Nb$_\text{Ti}$ in CaSc$_{2}$TiO$_{6}$ (R3, no. 146) was studied in r2SCAN with HSE06 band edges (remark: further charges may be stable), where its (+1/0) donor level above the valence band equals 4.25 eV.